Within r²SCAN, As4 Be2 Ge1 Si1 in I4̄, no. 82 (remark: signs depend on the cell's orientation) is found to have a second-order nonlinear coefficient d14 of 42.9 pm/V and a second-order nonlinear coefficient d31 of -1.11 pm/V.

Ga5O7(OH) in P63mc was studied in r²SCAN (remark: signs depend on the cell's orientation), where its second-order nonlinear coefficient d33 equals -0.61 pm/V and its second-order nonlinear coefficient d31 equals 0.16 pm/V.

LiHgPO4 in P-421m was studied in r²SCAN (remark: signs depend on the cell's orientation), where its second-order nonlinear coefficient d14 equals -2.40 pm/V.

As1 Mg1 P1 Si1 in I2₁2₁2₁, no. 24 was studied in r²SCAN (remark: signs depend on the cell's orientation), where its second-order nonlinear coefficient d14 equals -48.3 pm/V.

As1 P1 Pt1 in P2₁3, no. 198 was studied in r²SCAN (remark: signs depend on the cell's orientation), where its second-order nonlinear coefficient d14 equals -24.6 pm/V.

Within r²SCAN, Ag2 Al1 B1 S4 in I4̄, no. 82 (remark: signs depend on the cell's orientation) is found to have a second-order nonlinear coefficient d14 of 6.96 pm/V and a second-order nonlinear coefficient d31 of -2.51 pm/V.

Within r²SCAN, rhombohedral perovskite KNbO₃ (remark: signs depend on the cell's orientation) is found to have a second-order nonlinear coefficient d33 of 18.5 pm/V, a second-order nonlinear coefficient d31 of 12.4 pm/V and a second-order nonlinear coefficient d22 of -5.35 pm/V.

wurtz-stannite AgCd₂GaS₄ was studied in r²SCAN (remark: signs depend on the cell's orientation), where its second-order nonlinear coefficient d33 equals -13.3 pm/V, its second-order nonlinear coefficient d31 equals 6.40 pm/V and its second-order nonlinear coefficient d32 equals 6.26 pm/V.

ZnS in P3m1 was studied in r²SCAN (remark: signs depend on the cell's orientation), where its second-order nonlinear coefficient d33 equals 11.4 pm/V, its second-order nonlinear coefficient d22 equals -6.07 pm/V and its second-order nonlinear coefficient d31 equals -5.36 pm/V.

Sr2BiVO6 in Cmc21 was studied in r²SCAN (remark: signs depend on the cell's orientation), where its second-order nonlinear coefficient d33 equals 2.47 pm/V, its second-order nonlinear coefficient d31 equals -1.31 pm/V and its second-order nonlinear coefficient d32 equals -1.04 pm/V.

Al1 B4 Bi1 Ga2 O12 in C2, no. 5 was studied in r²SCAN (remark: signs depend on the cell's orientation), where its second-order nonlinear coefficient d22 equals 3.50 pm/V, its second-order nonlinear coefficient d16 equals -2.00 pm/V, its second-order nonlinear coefficient d23 equals -1.68 pm/V and its second-order nonlinear coefficient d14 equals 1.68 pm/V.

F6 In1 Ta1 in P1, no. 1 was studied in r²SCAN (remark: signs depend on the cell's orientation), where its second-order nonlinear coefficient d13 equals -0.05 pm/V, its second-order nonlinear coefficient d23 equals 0.03 pm/V, its second-order nonlinear coefficient d11 equals 0.02 pm/V and its second-order nonlinear coefficient d14 equals 0.00 pm/V.

Within r²SCAN, Cd2 S1 Se1 in I4̄2d, no. 122 (remark: signs depend on the cell's orientation) is found to have a second-order nonlinear coefficient d14 of -22.6 pm/V.